{"formula": "NiAs₂O₆", "sg": "P4₂/mnm, No. 136", "xc": "r2SCAN+U", "total magnetic moment [μB/formula unit]": 0.00}
{"formula": "K₂VBr₃F", "sg": "Immm, No. 71", "xc": "MS1", "remark": "not the ground state", "total magnetic moment [μB/formula unit]": 3.00}
{"formula": "L10 NiPt", "sg": "P4/mmm", "xc": "DFT-PBEsol", "total magnetic moment [μB/formula unit]": 1.01}
{"formula": "Mg3Zn12AlOF31", "sg": "Cm", "xc": "r2SCAN+rVV10", "total magnetic moment [μB/formula unit]": 0.00}
{"formula": "Ti2SnO6", "sg": "Pca21", "xc": "r2SCAN+rVV10", "total magnetic moment [μB/formula unit]": 0.00}
{"formula": "CrTi₂NbN₄", "sg": "R3m, No. 160", "xc": "DFT (r2SCAN)", "remark": "another spin order may be lower", "total magnetic moment [μB/formula unit]": 2.26}
{"formula": "Cs4MnCl6", "sg": "P4/mnc", "xc": "r2SCAN+U+rVV10", "remark": "the magnetic order is undecided", "total magnetic moment [μB/formula unit]": 5.00}
{"formula": "SnGe₂Si", "sg": "R3, No. 146", "xc": "hybrid DFT (HSE06)", "total magnetic moment [μB/formula unit]": 0.00}
{"formula": "KPt₄P", "sg": "C2/m, No. 12", "xc": "DFT (r2SCAN)", "total magnetic moment [μB/formula unit]": 0.00}
{"formula": "LiV2Bi3O8", "sg": "Cm", "xc": "DFT (r2SCAN)", "remark": "another spin order may be lower", "total magnetic moment [μB/formula unit]": 4.00}
{"formula": "SrEuS₂", "sg": "P4/mmm, No. 123", "xc": "r2SCAN+rVV10", "remark": "the magnetic order is undecided", "total magnetic moment [μB/formula unit]": 7.0}
{"formula": "CuIn₄Nb₅O₂₀", "sg": "P1̄, No. 2", "xc": "DFT (r2SCAN)", "remark": "the magnetic order is undecided", "total magnetic moment [μB/formula unit]": 2.00}
{"formula": "Mn10PbSi", "sg": "C2/m", "xc": "BLYP", "remark": "another spin order may be lower", "total magnetic moment [μB/formula unit]": 32.73}
{"formula": "double perovskite Ba₂ZnOsO₆", "xc": "WC", "total magnetic moment [μB/formula unit]": 1.98}
{"formula": "L12 FeNi₃", "sg": "Pm3̄m, No. 221", "xc": "DFT (r2SCAN)", "total magnetic moment [μB/formula unit]": 5.31}
{"formula": "antimony(III) oxychloride (SbOCl)", "sg": "C2/m, No. 12", "xc": "HSE06+D3", "total magnetic moment [μB/formula unit]": 0.00}
{"formula": "TaFe₄B₂", "sg": "Cmmm, No. 65", "xc": "DFT (r2SCAN)", "total magnetic moment [μB/formula unit]": 9.36}
{"formula": "Mn₃SiO₄F₂", "sg": "Pnma, No. 62", "xc": "r2SCAN+U", "total magnetic moment [μB/formula unit]": 0.00}
{"formula": "Sc₄Ti₂N", "sg": "I4/mmm, No. 139", "xc": "WC", "remark": "another spin order may be lower", "total magnetic moment [μB/formula unit]": 4.41}
{"formula": "MnP-type rhodium monogermanide", "xc": "DFT (r2SCAN)", "total magnetic moment [μB/formula unit]": 0.00}
{"formula": "Ba₁₃Nb₁₄O₄₂", "sg": "P1̄, No. 2", "xc": "hybrid DFT (HSE06)", "total magnetic moment [μB/formula unit]": 4.36}
{"formula": "Lu₂CrO₆", "sg": "I4̄2m, No. 121", "xc": "DFT (r2SCAN)", "total magnetic moment [μB/formula unit]": 0.00}
{"formula": "Y₂Rh₃PdPb₂", "sg": "P4̄m2, No. 115", "xc": "DFT (r2SCAN)", "total magnetic moment [μB/formula unit]": 0.99}
{"formula": "Tc₃GeAs₆", "sg": "R3̄m, No. 166", "xc": "r2SCAN+rVV10", "total magnetic moment [μB/formula unit]": 0.00}
{"formula": "Sc₅Co₄Pd₆Al₄Sb", "sg": "I4̄, No. 82", "xc": "DFT (r2SCAN)", "total magnetic moment [μB/formula unit]": 0.00}
{"formula": "K2Pu(BO3)2", "sg": "R-3m", "xc": "DFT (r2SCAN)", "total magnetic moment [μB/formula unit]": 4.00}
{"formula": "CsCl-type KH", "sg": "Pm-3m", "xc": "rev-vdW-DF2", "total magnetic moment [μB/formula unit]": 0.00}
{"formula": "Ba₂Ir₂I", "sg": "R3̄m, No. 166", "xc": "DFT-PBE", "total magnetic moment [μB/formula unit]": 0.39}
{"formula": "TiNbFe₄", "sg": "P3̄m1, No. 164", "xc": "PBEsol+SOC", "remark": "doubtful", "total magnetic moment [μB/formula unit]": 1.19}
{"formula": "Fe₈Co₇Ni", "sg": "P4/mmm, No. 123", "xc": "WC", "total magnetic moment [μB/formula unit]": 34.80}
{"formula": "Lu2PtGe6", "sg": "Cmce", "xc": "DFT (r2SCAN)", "total magnetic moment [μB/formula unit]": 0.00}
{"formula": "Y₅Ge₃", "sg": "P6₃/mcm, No. 193", "xc": "DFT (r2SCAN)", "total magnetic moment [μB/formula unit]": 0.00}